Calculated properties

r²SCAN gives tetragonal Cu₂RhZr in I4/mmm a modulus of rigidity of 49.2 GPa, a tensile modulus of 135 GPa, a Poisson's ratio ν of 0.37, a density ρ of 9.23 g/cm³, an inverse volume compressibility of 170 GPa and a Ranganathan–Ostoja-Starzewski anisotropy index of 2.5.

r2SCAN+U+rVV10 predicts that tetragonal CoCuBr₄ in I4̄ has a VBM offset between the two spin channels of 0.14 eV and a spin splitting between the conduction band edges of 2.07 eV.

r²SCAN predicts that rhombohedral YAsO₃ in R3m has a mean Bader basin volume V_Bader of Y of 13.6 Å^3, a mean Bader basin volume V_Bader of As of 19.6 Å^3 and a mean Bader basin volume V_Bader of O of 17.4 Å^3.

r²SCAN gives gamma-B a second-order elastic constant C44 of 245 GPa, a second-order elastic constant C55 of 236 GPa and a second-order elastic constant C66 of 269 GPa.